{"formula": "lithium cuprate (Li₂CuO₂)", "sg": "Immm, orthorhombic", "xc": "r2SCAN+rVV10", "crystal density [g/cm³]": 3.79, "ΔE vs. competing phases [meV per atom]": -28, "energy of cohesion [eV/atom]": 4.19, "observed": "density 3.68 g/cm³ (single crystal, X-ray diffraction)"}
{"formula": "AlAg₂Li₄", "sg": "Cmmm, orthorhombic", "xc": "r2SCAN+rVV10", "crystal density [g/cm³]": 3.66, "ΔE vs. competing phases [meV per atom]": 41, "energy of cohesion [eV/atom]": 2.49, "density of states at the Fermi energy [per eV per atom]": 0.34}
{"formula": "Cs2PdO2", "sg": "C2/m", "case": "no spin", "xc": "r2SCAN+rVV10", "crystal density [g/cm³]": 6.44, "energy of cohesion [eV/atom]": 3.43}
{"formula": "lithium hydrosulfide (LiSH)", "sg": "P4/nmm, tetragonal", "xc": "r2SCAN+rVV10", "crystal density [g/cm³]": 1.38, "ΔE vs. competing phases [meV per atom]": 34, "energy of cohesion [eV/atom]": 3.18, "observed": "LiSH (P42/mmc): density 1.38 g/cm³"}
{"formula": "Au₂RbAs", "sg": "I4₁/amd, tetragonal", "xc": "DFT (r2SCAN)", "crystal density [g/cm³]": 6.85, "energy of cohesion [eV/atom]": 2.99}
{"formula": "IrFeSrNaO₆", "sg": "P2₁, monoclinic", "xc": "r2SCAN+U", "crystal density [g/cm³]": 6.47, "ΔE vs. competing phases [meV per atom]": -1}
{"formula": "Ni₃ScCaSi₄", "sg": "Cmcm, orthorhombic", "xc": "DFT (r2SCAN)", "crystal density [g/cm³]": 4.58, "ΔE vs. competing phases [meV per atom]": 34, "energy of cohesion [eV/atom]": 4.99, "density of states at the Fermi energy [per eV per atom]": 0.46}
{"formula": "SnMoTi", "sg": "Cmcm, orthorhombic", "xc": "DFT (r2SCAN)", "crystal density [g/cm³]": 8.23, "energy of cohesion [eV/atom]": 4.65, "density of states at the Fermi energy [per eV per atom]": 0.734}
{"formula": "BiSbTeS₂", "sg": "Pnma, orthorhombic", "xc": "r2SCAN+rVV10", "crystal density [g/cm³]": 5.81, "ΔE vs. competing phases [meV per atom]": 42, "energy of cohesion [eV/atom]": 3.09}
{"formula": "RbHoO2", "sg": "R-3m", "xc": "DFT (r2SCAN)", "crystal density [g/cm³]": 6.96, "ΔE vs. competing phases [meV per atom]": -109}
{"formula": "RhNi₂CaB₂", "sg": "P6/mmm, hexagonal", "xc": "DFT (r2SCAN)", "crystal density [g/cm³]": 6.74, "energy of cohesion [eV/atom]": 5.34, "density of states at the Fermi energy [per eV per atom]": 0.29}
{"formula": "TlPb2Br5", "sg": "I4/mcm", "xc": "DFT (PBE)", "crystal density [g/cm³]": 6.29, "ΔE vs. competing phases [meV per atom]": 19, "energy of cohesion [eV/atom]": 2.76}
{"formula": "LaAgCdP2", "sg": "P3m1", "xc": "DFT (r2SCAN)", "crystal density [g/cm³]": 6.21, "ΔE vs. competing phases [meV per atom]": -22, "energy of cohesion [eV/atom]": 3.77}
{"formula": "CsBr₄Cl", "sg": "Cmcm, orthorhombic", "xc": "r2SCAN+rVV10", "crystal density [g/cm³]": 3.75, "ΔE vs. competing phases [meV per atom]": 24, "energy of cohesion [eV/atom]": 2.13}
{"formula": "Ta₂BiCsO₇", "sg": "Pmc2₁, orthorhombic", "xc": "DFT (r2SCAN)", "crystal density [g/cm³]": 7.87, "ΔE vs. competing phases [meV per atom]": 19, "energy of cohesion [eV/atom]": 6.10}
{"formula": "CaBe2(BO3)2", "sg": "P-1", "xc": "r2SCAN+rVV10", "crystal density [g/cm³]": 2.83, "energy of cohesion [eV/atom]": 6.55}
{"formula": "CrB-type YSi", "sg": "Cmcm", "xc": "DFT (r2SCAN)", "crystal density [g/cm³]": 4.47, "ΔE vs. competing phases [meV per atom]": -85, "energy of cohesion [eV/atom]": 5.29, "density of states at the Fermi energy [per eV per atom]": 0.48, "observed": "density 4.54 g/cm³ (BCr type)"}
{"formula": "YCa₂SbO₆", "sg": "P2₁/c, monoclinic", "xc": "DFT (PBE)", "crystal density [g/cm³]": 4.78, "energy of cohesion [eV/atom]": 5.61}
{"formula": "LiGe", "sg": "I4₁/a, tetragonal", "xc": "DFT (PBEsol)", "crystal density [g/cm³]": 3.93, "density of states at the Fermi energy [per eV per atom]": 0.13, "observed": "density 3.75 g/cm³"}
{"formula": "IrNa₄O₄", "sg": "I4/m, tetragonal", "xc": "r2SCAN+rVV10", "crystal density [g/cm³]": 4.96, "ΔE vs. competing phases [meV per atom]": -23, "energy of cohesion [eV/atom]": 4.07}
{"formula": "WUO₆", "sg": "C2/c, monoclinic", "xc": "DFT (r2SCAN)", "crystal density [g/cm³]": 6.89, "ΔE vs. competing phases [meV per atom]": 24, "energy of cohesion [eV/atom]": 6.56}
{"formula": "ZnK₂Te₂", "sg": "Ibam, orthorhombic", "xc": "r2SCAN+rVV10", "crystal density [g/cm³]": 3.81, "ΔE vs. competing phases [meV per atom]": -51, "energy of cohesion [eV/atom]": 2.74}
{"formula": "RuLiSi", "sg": "P4/nmm, tetragonal", "xc": "DFT (r2SCAN)", "crystal density [g/cm³]": 4.43, "energy of cohesion [eV/atom]": 4.59, "density of states at the Fermi energy [per eV per atom]": 0.38}
{"formula": "VCr₂S₄", "sg": "C2/m, monoclinic", "xc": "r2SCAN+rVV10", "crystal density [g/cm³]": 4.07, "ΔE vs. competing phases [meV per atom]": -34, "energy of cohesion [eV/atom]": 4.71}